Simulation summary

tritin tetraoxide [P4₂/mbc] by HSE06 => calculated band gap Eg 2.36 eV [measured: Sn3O4 (phase not stated): band gap 2.9 eV (approximate value)]